Simulation summary

When F2 I2 Os1 (space group No. 65) is calculated with r²SCAN+rVV10, the electron mass (along b) is 1.4 m_e, the electron mass (along a) is 4.5 m_e and the electron mass (along c) is 21 m_e.
When Fm-3m PrH2(111) on I-42d CaGeN2(101), fit 2 is calculated with r²SCAN+rVV10 with HSE06 band edges (remark: this method failed a lab check: a barrier's change between two metals on one substrate; 4f levels left out), the electron barrier is 1.96 eV and the hole barrier is 2.05 eV.
When B1 Co3 In1 (space group No. 221) is calculated with r²SCAN, the shear modulus is 96.6 GPa, the Young's modulus is 246 GPa, the Poisson ratio is 0.27, the density is 8.71 g/cm³, the hydrostatic bulk modulus is 182 GPa and the universal anisotropy index is 0.58.
We ran r²SCAN on Al12 Co1 (space group No. 204) (remark: metallic, and in good metals electrons carry most of the heat) and found that its bulk over shear modulus is 1.85, its longitudinal sound speed is 7.27 km/s, its transverse sound speed is 4.07 km/s, its mean sound speed is 4.53 km/s, its Debye temperature is 539 K and its minimum lattice thermal conductivity is 1.4 W/(m K).
We ran r²SCAN+rVV10 on Cu1 Mn1 Sr1 Te3 (space group No. 11) and found that its density is 5.95 g/cm³.
When Ac1 Ba1 Cr1 O4 (space group No. 107) is calculated with HSE, the sizes of the largest moments within atomic spheres (Cr) is 2.43 μB.
When Ba3 Ge1 In2 Si1 (space group No. 44) is calculated with r²SCAN, the reflectance (450 nm) is 46 %, the reflectance (550 nm) is 43 %, the reflectance (633 nm) is 42 % and the reflectance (650 nm) is 43 %.
When Au3 Ca2 Ga4 Zn1 (space group No. 115) is calculated with r²SCAN, the interband ε2 (0.5 eV) is 61, the interband ε2 (0.75 eV) is 37, the interband ε2 (1 eV) is 25, the interband ε2 (1.25 eV) is 18, the interband ε2 (1.5 eV) is 13 and the interband ε2 (2 eV) is 18.